Simulation summary

Q: What does r2SCAN give for TlY₃ [Pm-3m, #221] (+1.5% biaxial strain in the (111) plane, other dimensions held)?
A: The mean nearest-neighbor separation is 3.452 Å, the d_min(Y–first shell) is 3.452 Å and the distance from Y to its farthest first-shell neighbor is 3.486 Å.

Task: estimate the PBEsol result for a slab model of the (110) surface of Zn₃PtCa (about 10 Å thick ({112} on the underlying tetragonal axes), with Ba for the outermost Ca).
Answer: mean nearest-neighbor separation 2.582 Å, thickness between the outermost atoms 9.005 Å and substituent–host NN distance in the slab 3.101 Å

Q: What does r2SCAN give for Ga₅P₂AsSb₂ [R3m, #160] (on the lattice of In5P2AsSb2)?
A: The mean nearest-neighbor separation is 2.606 Å and the avg. NN distance at the Ga site (4 neighbors) is 2.691 Å.

Task: estimate the r2SCAN result for the (001) surface of AuSn5P4 [I4/mmm] (13.8 Å film).
Answer: mean nearest-neighbor separation 2.671 Å, height difference between the highest and lowest nuclei in the film 11.06 Å and shortest interatomic contact 2.636 Å

Task: estimate the HSE06 result for the (010) InBi₂S₄I surface [C2/m, #12] (7.9 Å film).
Answer: mean nearest-neighbor separation 2.574 Å, height difference between the highest and lowest nuclei in the film 7.110 Å and shortest interatomic contact 2.417 Å

Task: estimate the PBEsol result for AuEu₂Ge [Fm-3m, #225] (+0.75% shear strain between [001] and [110]).
Answer: mean nearest-neighbor separation 3.144 Å, d_min(Eu–first shell) 3.144 Å and distance from Eu to its farthest first-shell neighbor 3.166 Å

Task: estimate the r2SCAN+rVV10 result for Mo₃S₅Se [R3, #146] (on the lattice of Zr3S5Se).
Answer: mean nearest-neighbor separation 2.420 Å and avg. NN distance at the Mo site (6 neighbors) 2.557 Å

Q: What does HSE06 give for the (100) surface of In2GaP2As [I-4m2] (6.1 Å film)?
A: The mean nearest-neighbor separation is 2.481 Å, the height difference between the highest and lowest nuclei in the film is 4.810 Å and the shortest interatomic contact is 2.367 Å.